Calculated properties

compound	symmetry	case	method	remark	result	experimental value
NiIr	Pnma	-	r2SCAN meta-GGA	-	max. atomic moment 0.79 μB; volume magnetization μ$_{0M}$ 0.56 T; magnitude of the spin polarisation of the Fermi-level density of states 25 %; energy of the lowest non-ferromagnetic order relative to the ferromagnetic state 8 meV per magnetic atom	-
GeMgMn	No. 129	-	r2SCAN meta-GGA	-	average linear thermal expansion coefficient at room temperature 16.4 ppm/K; average linear CTE (300–1000 K) 17.1 ppm/K; fully quasi-harmonic thermal expansion coefficient at room temperature 17.7 ppm/K; electronic contribution to the thermal expansion coefficient -0.1 ppm/K; average Gruneisen parameter at room temperature 1.45; thermal pressure coefficient at room temperature 3.2 MPa/K	-
BiGaMg	No. 62	-	r2SCAN+rVV10	-	4s orbital population per Ga atom (occupied states) 1.8; centre of gravity of the occupied Ga 4s states with respect to the Fermi energy -5.25 eV; 4p orbital population per Ga atom (occupied states) 1.8; 6s orbital population per Bi atom (occupied states) 1.7; centre of gravity of the occupied Bi 6s states with respect to the Fermi energy -11.28 eV; 6p orbital population per Bi atom (occupied states) 3.9	-
CLYC (Cl$_{6}$Cs$_{2}$LiY)	-	-	r2SCAN+rVV10	-	band gap pressure coefficient -23.6 meV/GPa; theoretical volumetric deformation potential of the energy gap 0.62 eV; theoretical volume deformation potential of the minimum direct band gap 0.62 eV; bulk modulus −V(∂P/∂V) 26.3 GPa	-
Mn4O7F	Cc	-	r2SCAN+U	-	convex hull distance ΔE$_{hull}$ 51 meV/atom; ρ 5.09 g/cc	-
As$_{2}$O$_{4}$Sr	No. 5	-	HSE06 hybrid DFT	-	theoretical lowest direct bandgap 5.10 eV; theoretical E$_{g}$ (with SOC) 5.10 eV	-
Tutton salt Tl$_{2}$Zn(SeO$_{4}$)$_{2}$·6H$_{2}$O	-	-	r2SCAN meta-GGA	-	band gap pressure coefficient -124 meV/GPa; theoretical volumetric deformation potential of the energy gap 3.25 eV; theoretical volume deformation potential of the minimum direct band gap 3.25 eV; bulk modulus −V(∂P/∂V) 26.3 GPa	-
BaRbS$_{4}$U	No. 107	-	r2SCAN+rVV10	-	bulk-to-shear modulus ratio 2.44; longitudinal sound velocity 3.98 km s⁻¹; shear sound velocity 2.05 km s⁻¹; v$_{m}$ 2.30 km s⁻¹; T$_{D}$ 219 K; minimum lattice contribution to the thermal conductivity 0.46 W/(m·K)	-
Ba2NF	R-3m	+2.4% biaxial strain in the (0001) plane	r2SCAN meta-GGA	without LO-TO splitting	highest Γ-point phonon frequency 367 cm⁻¹	-
AlIn$_{2}$N$_{2}$P	No. 156	-	DFT (PBEsol)	-	min. optical phonon freq. at Γ (imag. as negative) 32.55 cm⁻¹	-
PrRb$_{3}$Se$_{6}$Tb$_{2}$	No. 12	-	r2SCAN+rVV10	-	electron band mass 0.53 m_0	-
Ir$_{2}$MgMn	No. 123	-	r2SCAN meta-GGA	-	G-modulus 107 GPa; E-modulus 270 GPa; Poisson ratio (ν) 0.26; ρ 13.7 g/cc; bulk modulus −V(∂P/∂V) 191 GPa; universal elastic anisotropy index 0.67	-
CaF$_{6}$Ge$_{2}$	No. 15	-	r2SCAN meta-GGA	-	average Ca Bader charge 1.72 e; average Ge Bader charge 1.48 e; average F Bader charge -0.78 e	-
ferroelectric LiTaO3	R3c	Ga substituting for Li, 1 in 8	r2SCAN meta-GGA	-	substitution energy 4.81 eV	-
Ac$_{2}$PmSe$_{6}$Tl$_{3}$	No. 12	-	r2SCAN+rVV10	-	nearest-neighbour bond length d(Pm–Se) 2.96 angstrom; nearest-neighbour bond length d(Ac–Se) 3.10 angstrom; nearest-neighbour bond length d(Tl–Se) 3.30 angstrom	-
Ba$_{2}$FHTe	No. 119	-	r2SCAN+rVV10	-	Ba-site V$_{zz}$ 5.85 ×10²¹ V/m²; barium electric field gradient (EFG) asymmetry parameter 0.54; magnitude of the Ba quadrupole coupling constant 33.4 MHz; highest Ba NQR frequency 17.5 MHz; H-site V$_{zz}$ -0.02 ×10²¹ V/m²; hydrogen electric field gradient (EFG) asymmetry parameter 0.00	-
W2IrRh	I4/mmm	(100) surface, 9.7 Å film	HSEsol	-	theoretical band-gap energy 0.00 eV	-
YSc5WO12	P1	+1% biaxial strain in the (001) plane	r2SCAN meta-GGA	-	strain energy per atom 2.134 meV/atom; average in-plane stress (tensile positive) 2.871 GPa	-
BrCaCl$_{2}$SbSr$_{2}$	No. 123	-	DFT (PBEsol)	-	ΔE$_{f}$ -1.90 eV per atom	-
Mo$_{2}$O$_{9}$SbY	No. 15	H in an interstitial position ($\mathrm{H_{i}}$), at the allowed chemical potentials that minimize its formation energy	r2SCAN with HSE06 band edges	-	defect formation energy E^f for a mid-gap Fermi level 0.78 eV	-
B2 MnPd	No. 221	+1.2% isotropic strain within the (001) plane	TM	not the ground state	theoretical band-gap energy 0.00 eV	unstrained MnPd (P4/mmm): band gap 0 eV (metallic, no gap)
Ge$_{2}$P$_{4}$Sr$_{3}$	No. 14	-	r2SCAN+rVV10	-	4s orbital population per Ge atom (occupied states) 1.3; mean energy of the filled germanium 4s states measured from the valence band edge -9.30 eV; 4p orbital population per Ge atom (occupied states) 2.5; 3p orbital population per P atom (occupied states) 4.3; mean energy of the filled phosphorus 3p states measured from the valence band edge -1.89 eV	-
Ba$_{2}$OTe	No. 129	-	r2SCAN+rVV10	-	ground-state exciton binding energy including lattice screening 0.0487 eV; radius of the lowest-energy exciton including ionic screening 12.6 angstrom; relative reduction in binding energy of the lowest exciton (direct or indirect) due to ionic screening 64 %; ħω_ph at 90% of cumulative ionic screening 51 meV	-
O$_{9}$Pb$_{3}$Ti$_{2}$Zr	No. 25	Al atom occupying a Ti lattice site ($\mathrm{Al_{Ti}}$)	r2SCAN with HSE06 band edges	further charges may be stable	(-/0) thermodynamic transition level above the valence band edge 0.15 eV; (-/0) thermodynamic transition level below the conduction band edge 3.24 eV	-
BaK$_{2}$O$_{8}$S$_{2}$	No. 166	-	r2SCAN meta-GGA	-	convex hull distance ΔE$_{hull}$ 0.0 meV/atom; crystal binding energy relative to isolated atoms 4.73 eV per atom; ρ 3.56 g/cc	-
C$_{20}$H$_{15}$BrO$_{3}$S	No. 4	-	r2SCAN+rVV10	-	theoretical band-gap energy 3.07 eV	-
Al$_{2}$Ba$_{2}$LaSb$_{4}$	No. 12	-	r2SCAN+rVV10	-	average imaginary part of the interband relative permittivity (800–2500 nm) 6.2	-
K$_{3}$NaTe$_{6}$U$_{2}$	No. 12	-	r2SCAN+rVV10	-	avg. Bader vol. (K) 22.5 Å³; avg. Bader vol. (Na) 10.3 Å³; avg. Bader vol. (U) 23.1 Å³; avg. Bader vol. (Te) 51.2 Å³	-
C$_{36}$H$_{36}$N$_{2}$Si$_{2}$	No. 2	-	r2SCAN+rVV10	-	single-crystal elastic constant C11 18.0 GPa; single-crystal elastic constant C12 12.6 GPa; single-crystal elastic constant C13 9.1 GPa; single-crystal elastic constant C22 20.6 GPa; single-crystal elastic constant C23 12.8 GPa; single-crystal elastic constant C33 14.1 GPa	-
BaO$_{3}$V	No. 221	-	r2SCAN meta-GGA	-	bulk modulus K 187 GPa	-
FISr	No. 129	-	r2SCAN+rVV10	-	average Sr Bader charge 1.64 e; average I Bader charge -0.77 e; average F Bader charge -0.87 e	-
Fe$_{3}$RuTi$_{4}$	No. 123	(110) surface, 6.3 Å slab	r2SCAN meta-GGA	doubtful	average nearest-neighbor distance 2.562 angstrom; film thickness t from the outermost nuclear positions 4.405 angstrom; separation of the closest pair of atoms 2.544 angstrom	-